Computed values

HSE06+SOC run on junction between AlₓGa₁₋ₓAs (x = 0.625) and Ge, (110) orientation, at the in-plane lattice constant of Ge finished: valence band offset (first layer relative to the second layer) = -0.994 eV, computed E_g(first layer) = 1.95 eV, computed E_g(second layer) = 0.716 eV
a dielectric-dependent hybrid+SOC run on junction between BaSnₓGe₁₋ₓO₃ (x = 0.75) and SrZrO₃, (001) orientation, at the in-plane lattice constant of SrZrO₃ finished: valence band offset (first layer relative to the second layer) = 0.225 eV, computed E_g(first layer) = 2.372 eV, computed E_g(second layer) = 5.925 eV
a dielectric-dependent hybrid+SOC run on junction between β-(InₓGa₁₋ₓ)₂O₃ (x = 0.25) and β-AlInₓGa₁₋ₓO₃ (x = 0.5), (001) orientation, at the in-plane lattice constant of β-In₀.₅Ga₁.₅O₃ (remark: this method failed a lab check: barrier for holes) finished: valence band offset (first layer relative to the second layer) = 0.212 eV
HSE06+SOC run on junction between InₓAl₁₋ₓN (x = 0.0625) and AlₓGa₁₋ₓN (x = 0.5), (0001) orientation, at the in-plane lattice constant of AlN (remark: this method failed a lab check: barrier for holes) finished: valence band offset (first layer relative to the second layer) = -0.262 eV
a dielectric-dependent hybrid+SOC run on junction between KTaO₃ and BaₓPb₁₋ₓTiO₃ (x = 0.5), (001) orientation, at the in-plane lattice constant of SrTiO₃ finished: valence band offset (first layer relative to the second layer) = -1.270 eV, computed E_g(first layer) = 3.854 eV, computed E_g(second layer) = 2.465 eV
a dielectric-dependent hybrid+SOC run on SrZr0.25Ge0.75O3/K0.5Ag0.5TaO3 on K0.5Ag0.5TaO3(001) finished: valence band offset (first layer relative to the second layer) = -0.180 eV, computed E_g(first layer) = 4.562 eV, computed E_g(second layer) = 3.584 eV
a dielectric-dependent hybrid+SOC run on BiSc0.25Al0.75O3/LaAlO3, strained to LaAlO3 (001) finished: valence band offset (first layer relative to the second layer) = 1.07 eV, computed E_g(first layer) = 3.27 eV, computed E_g(second layer) = 5.68 eV
HSE06+SOC run on junction between Ge and Si₀.₆₅₆₂₅Ge₀.₂₅Sn₀.₀₉₃₇₅, (001) orientation, at the in-plane lattice constant of Ge finished: valence band offset (first layer relative to the second layer) = 0.318 eV, computed E_g(first layer) = 0.716 eV, computed E_g(second layer) = 0.665 eV
HSE06+SOC run on In0.4375Al0.5625As0.375P0.625/Al0.6875Ga0.3125As on GaAs(110) finished: valence band offset (first layer relative to the second layer) = -0.111 eV, computed E_g(first layer) = 1.871 eV, computed E_g(second layer) = 1.950 eV
HSE06+SOC run on junction between AlₓGa₁₋ₓN (x = 0.9375) and In₀.₁₂₅Al₀.₆₂₅Ga₀.₂₅N, (101̄0) orientation, at the in-plane lattice constant of AlN (remark: this method failed a lab check: barrier for holes) finished: valence band offset (first layer relative to the second layer) = -0.554 eV
a dielectric-dependent hybrid+SOC run on PbZrO3/Sr0.5Ca0.5ZrO3 on PbZrO3(001) finished: valence band offset (first layer relative to the second layer) = 1.239 eV, computed E_g(first layer) = 3.495 eV, computed E_g(second layer) = 5.932 eV
HSE06+SOC run on junction between Si₁₋ₓGeₓ (x = 0.96875) and GaAs, (110) orientation, at the in-plane lattice constant of Ge finished: valence band offset (first layer relative to the second layer) = 0.567 eV, computed E_g(first layer) = 0.724 eV, computed E_g(second layer) = 1.31 eV
a dielectric-dependent hybrid+SOC run on junction between β-Ga₂O₃ and β-(AlₓGa₁₋ₓ)₂O₃ (x = 0.375), (010) orientation, at the in-plane lattice constant of β-AlGaO₃ (remark: this method failed a lab check: barrier for holes) finished: valence band offset (first layer relative to the second layer) = -0.010 eV
a dielectric-dependent hybrid+SOC run on junction between CaSnₓTi₁₋ₓO₃ (x = 0.25) and KNbO₃, (001) orientation, at the in-plane lattice constant of GdScO₃ finished: valence band offset (first layer relative to the second layer) = -0.215 eV, computed E_g(first layer) = 4.109 eV, computed E_g(second layer) = 2.932 eV
HSE06+SOC run on junction between Zn₀.₈₇₅Mg₀.₁₂₅S₀.₃₁₂₅Te₀.₆₈₇₅ and In₀.₃₇₅Ga₀.₆₂₅As₀.₈₇₅Sb₀.₁₂₅, (110) orientation, at the in-plane lattice constant of InP finished: valence band offset (first layer relative to the second layer) = -0.546 eV, computed E_g(first layer) = 1.833 eV, computed E_g(second layer) = 0.502 eV
a dielectric-dependent hybrid+SOC run on β-Al1.25Ga0.75O3/β-Al0.5In0.25Ga1.25O3 on β-Ga2O3(010) (remark: this method failed a lab check: barrier for holes) finished: valence band offset (first layer relative to the second layer) = -0.152 eV
HSE06+SOC run on junction between Ge and Al₀.₀₆₂₅Ga₀.₉₃₇₅As₀.₈₁₂₅P₀.₁₈₇₅, (110) orientation, at the in-plane lattice constant of Ge finished: valence band offset (first layer relative to the second layer) = 0.682 eV, computed E_g(first layer) = 0.716 eV, computed E_g(second layer) = 1.505 eV
HSE06+SOC run on junction between AlₓGa₁₋ₓN (x = 0.3125) and GaN, (0001) orientation, at the in-plane lattice constant of AlN (remark: this method failed a lab check: barrier for holes) finished: valence band offset (first layer relative to the second layer) = -0.272 eV
a dielectric-dependent hybrid+SOC run on junction between β-(AlₓGa₁₋ₓ)₂O₃ (x = 0.25) and β-Al₁.₂₅In₀.₂₅Ga₀.₅O₃, (2̄01) orientation, at the in-plane lattice constant of β-Al₁.₂₅In₀.₂₅Ga₀.₅O₃ (remark: this method failed a lab check: barrier for holes) finished: valence band offset (first layer relative to the second layer) = 0.058 eV
HSE06+SOC run on junction between AlₓGa₁₋ₓN (x = 0.5) and AlN, (0001) orientation, at the in-plane lattice constant of AlN (remark: this method failed a lab check: barrier for holes) finished: valence band offset (first layer relative to the second layer) = 0.451 eV
HSE06+SOC run on junction between In₀.₀₆₂₅Ga₀.₉₃₇₅As₀.₀₆₂₅P₀.₅Sb₀.₄₃₇₅ and Ge, (110) orientation, at the in-plane lattice constant of Ge finished: valence band offset (first layer relative to the second layer) = -0.233 eV, computed E_g(first layer) = 1.082 eV, computed E_g(second layer) = 0.716 eV
HSE06+SOC run on junction between AlₓGa₁₋ₓAs (x = 0.5625) and Ge, (110) orientation, at the in-plane lattice constant of Ge finished: valence band offset (first layer relative to the second layer) = -0.950 eV, computed E_g(first layer) = 1.941 eV, computed E_g(second layer) = 0.716 eV
a dielectric-dependent hybrid+SOC run on junction between β-Al₀.₂₅In₀.₂₅Ga₁.₅O₃ and β-(InₓGa₁₋ₓ)₂O₃ (x = 0.125), (2̄01) orientation, at the in-plane lattice constant of β-Ga₂O₃ (remark: this method failed a lab check: barrier for holes) finished: valence band offset (first layer relative to the second layer) = -0.025 eV
HSE06+SOC run on junction between AlP and ZnSe, (110) orientation, at the in-plane lattice constant of GaAs₀.₅P₀.₅ finished: valence band offset (first layer relative to the second layer) = -0.0713 eV, computed E_g(first layer) = 2.17 eV, computed E_g(second layer) = 2.33 eV